First-principles data

Within r2SCAN+U+rVV10, Mn(OH)Br (C2/m) is found to have a heat of formation of -1.44 eV atom⁻¹.
NaAg2PuCl6 (R-3) was studied in r2SCAN+U, where its V_zz at the Na nucleus equals 0.032 ×10²¹ V/m², its asymmetry parameter of the electric field gradient at Na equals 0.39, its unsigned quadrupole coupling constant (QCC) of Na equals 0.080 MHz, its position of the highest-frequency peak in the sodium NQR spectrum equals 0.041 MHz, its V_zz at the Ag nucleus equals 2.75 ×10²¹ V/m² and its asymmetry parameter of the electric field gradient at Ag equals 0.06.
Within DFT-r2SCAN, TmSnGe (Cmcm) is found to have a V_zz at the Sn nucleus of -16.2 ×10²¹ V/m², an asymmetry parameter of the electric field gradient at Sn of 0.13, a V_zz at the Ge nucleus of -10.9 ×10²¹ V/m², an asymmetry parameter of the electric field gradient at Ge of 0.74, an unsigned quadrupole coupling constant (QCC) of Ge of 51.8 MHz and a position of the highest-frequency peak in the germanium NQR spectrum of 8.24 MHz.
Within PBE0, CuAgSnS2Se (P21) (remark: doubtful: it includes the strain energy of another functional's geometry) is found to have an E_mix (ref. Ag2SnS2Se and Cu2SnS2Se, both Cmc21) of 1.587 meV per atom.
Within DFT-PBEsol, IrPt5Ni3 (P31m) is found to have a heat of formation of 0.00 eV atom⁻¹.
Within DFT-r2SCAN, CaSc2O4 (Cmcm) (600 K) is found to have a κ_L,a of 6.3 W m-1 K-1, a b-axis lattice thermal conductivity of 5.1 W m-1 K-1 and a κ_lat (c axis) of 4.3 W m-1 K-1.
ordered CrGeS0.5Te1.5 (R3m) was studied in DFT (LDA), where its average DOS within approximately ±0.2 eV of the Fermi level equals 0.311 states/eV per atom, its spin polarization around the Fermi energy equals 99.23 % and its maximum site-projected spin moment equals 4.138 Bohr magnetons.
Within r2SCAN+U, ZnMnTeO6 (P-31c) is found to have a valence-band separation E_v1 − E_v2 within the VBM spin channel of 0.05 eV.
NaHgPO4 (Cmcm) was studied in DFT-r2SCAN, where its frequency of the highest phonon mode equals 1121 cm⁻¹, its highest zone-centre LO frequency equals 1121 cm⁻¹, its average phonon frequency equals 403 cm⁻¹, its T_D derived from the average phonon frequency equals 773 K, its width of the largest phonon bandgap equals 281 cm⁻¹ and its phonon zero-point energy E_ZP equals 75.0 meV per atom.
WReCo2B2 (Pmn21) was studied in DFT-r2SCAN, where its atomic volume equals 9.9 Å³/atom.
Within PET-MAD-S 1.6 (machine-learned potential), ordered SnPtS3.5Te0.5 (Cm) ([001], [010] shear strain component = +5.4%) (remark: without LO-TO splitting) is found to have a highest phonon wavenumber at q = 0 (without LO–TO splitting) of 328 cm⁻¹.
Fe2Al13 (P-1) was studied in DFT-r2SCAN, where its magnetic moment per atom equals 0.00 μB/atom.
Within DFT-r2SCAN, SrGa2Al2 (I4/mmm) is found to have a L* value of 81, a CIE 1976 a* coordinate of -4, a b* of -1 and a CIELAB chroma of 4.
Within HISS, Sc2Te (I4/mmm) is found to have an average DOS within approximately ±0.2 eV of the Fermi level of 0.740 states/eV per atom, a Hill shear modulus of 31.26 GPa, a VRH-averaged elastic modulus E of 82.83 GPa, a C11 of 106.3 GPa, a C12 of 82.63 GPa and a C13 of 48.04 GPa.
Within DFT-r2SCAN, Na2HPO4·H2O (P-1) is found to have a static k value of 5.7.
HCl (Pnma) was studied in HSE06+BSE, where its electron–hole binding energy of the lowest direct excitonic state equals 2.035 eV, its spectral position of the lowest-energy bright exciton equals 5.616 eV and its index of refraction n at a wavelength of 589 nm accounting for electron-hole attraction equals 1.666.